First-principles data

CrFeRh₂ (Pmmm) | DFT (PBEsol) (remark: doubtful) | cell volume (Z = 1) 50.35 Å³